{"compound": "CaSnO3", "space_group": "R-3", "method": "TM", "formation energy per atom [eV/atom]": -2.4}
{"compound": "RbHoGeS3", "space_group": "P2_1/m", "method": "r²SCAN+rVV10", "formation energy per atom [eV/atom]": -1.5}
{"compound": "MoCoNi2Si5", "space_group": "Imm2", "method": "SOGGA11", "formation energy per atom [eV/atom]": -0.3}
{"compound": "Ag3SI", "space_group": "R3", "method": "DFT (r2SCAN)", "formation energy per atom [eV/atom]": -0.2}
{"compound": "CuSn2Sb3", "space_group": "Cc", "method": "r²SCAN+rVV10", "formation energy per atom [eV/atom]": 0.0}
{"compound": "C12H30CdI10N6O6", "space_group": "P-1", "method": "r²SCAN+rVV10", "formation energy per atom [eV/atom]": -0.4}
{"compound": "Hf2Ir2Co2SnAl", "space_group": "P-4m2", "method": "DFT-PBEsol", "formation energy per atom [eV/atom]": -0.7}
{"compound": "Cu3PO4", "space_group": "P-3m1", "method": "r²SCAN+D3(BJ)", "formation energy per atom [eV/atom]": -1.3}
{"compound": "Be3CdSeTe3", "space_group": "R3m", "method": "DFT (r2SCAN)", "formation energy per atom [eV/atom]": -0.5}
{"compound": "CaAl2Sb2", "space_group": "R-3m", "method": "r²SCAN+rVV10", "formation energy per atom [eV/atom]": -0.5}
{"compound": "NbTe3", "space_group": "Cmcm", "method": "r²SCAN+rVV10", "formation energy per atom [eV/atom]": -0.4}
{"compound": "BaLa2NbN4", "space_group": "Cmcm", "method": "DFT (r2SCAN)", "formation energy per atom [eV/atom]": -1.3}
{"compound": "Be5Pd", "space_group": "F-43m", "method": "MACE-MPA-0 (machine-learned potential)", "formation energy per atom [eV/atom]": -0.3}
{"compound": "CsKIn2I8", "space_group": "R-3", "method": "r²SCAN+rVV10", "formation energy per atom [eV/atom]": -1.0}
{"compound": "Lu5Ga3", "space_group": "P63/mcm", "system": "no spin", "method": "DFT (r2SCAN)", "formation energy per atom [eV/atom]": -0.2}
{"compound": "TiAlC2", "space_group": "P-6m2", "method": "LAK", "formation energy per atom [eV/atom]": -0.1}